Simulation summary

crystal, symmetry, method, result
Ti₄NiPd, "P4/mmm, #123", BEEF-vdW, volume of the conventional unit cell 93.04 Å³; number of formula units Z 1
Li3Fe3NbO8, R-3m, GGA-PBE, conventional cell volume (hexagonal axes) 469.5 Å³; number of atoms in the cell 45
CaY₂HfTe₆, "P-31m, #162", r2SCAN+rVV10, unit-cell volume (Z = 2) 666.2 Å³; volume per atom 33.31 Å³
InGaAl6, Immm, GGA-PBEsol, conventional cell volume 280.7 Å³; number of atoms in the cell 16; volume per atom 17.54 Å³